First-principles data

We ran r2SCAN+U on Co8O2(AsO6)(AsO4)2 (C2/m) and found that its avg. Bader vol. (Co) is 9.0 Å^3, its avg. Bader vol. (As) is 7.0 Å^3 and its avg. Bader vol. (O) is 12.4 Å^3.
When LaZrRh (P4/nmm) is calculated with DFT (r2SCAN), the bulk modulus B is 87 GPa.
When a N-for-S substitution in MgGa2Se2S2 (R-3m) is calculated with DD-RSH-CAM (remark: further charges may be stable), the acceptor ionization energy (0/-1) is 1.09 eV and the (0/-1) thermodynamic transition level below the conduction band edge is 1.90 eV.
When PdAuSe4 (P2/m) is calculated with DFT (r2SCAN), the density of states at the Fermi level is 0.43 per eV per atom.
We ran r2SCANh on 8H-SiC (P63mc) and found that its magnetic moment per atom is 0.00 Bohr magnetons per atom.
When a Ta antisite on the Mg site in 1:2 ordered perovskite barium magnesium tantalate is calculated with r2SCAN with HSE06 band edges (remark: further charges may be stable), the no. of unpaired e⁻ (charge +3) is 0.00 and the no. of unpaired e⁻ (charge +2) is 1.
When C13H18N2O4S (P-1) is calculated with r2SCAN+rVV10, the effective mass of electrons is 20.00 m₀.
When Sc3C2F (Immm) is calculated with DFT (r2SCAN), the carbon electric field gradient (Vzz) is -0.40 ×10²¹ V/m², the C-site field-gradient asymmetry parameter is 0.86, the fluorine electric field gradient (Vzz) is -0.37 ×10²¹ V/m² and the F-site field-gradient asymmetry parameter is 0.95.